Simulation summary

formula, space group, functional, result
Ni2MnFeH2Te2O12, P21, r2SCAN+U, volume of the unit cell (Z = 2) 393.6 Å³
Ba2RhAgN, P4/mmm, LAK, unit cell volume (5 atoms) 134.5 Å³; volume per atom 26.90 Å³
PaAs₂, P4/nmm, DFT-PBE, unit cell volume (6 atoms) 131.5 Å³
AuOCl, P21/c, r2SCAN+rVV10, unit cell volume 228.5 Å³; number of atoms in the cell 12
AlLaSn, P6₃/mmc, SevenNet-0 (machine-learned potential), unit cell volume (Z = 2) 162.2 Å³
NaLi₃O₂, Pn3̄m, DFT-PBEsol, volume of the conventional unit cell 119.4 Å³; number of atoms in the cell 12
Al2O3, R-3m, PET-MAD-S 1.6 (machine-learned potential), cell volume V (hexagonal axes) 359.4 Å³; number of formula units Z 3
kamiokite (Fe₂Mo₃O₈), -, optB86b-vdW, cell volume V (Z = 2) 285.2 Å³; volume per atom 10.97 Å³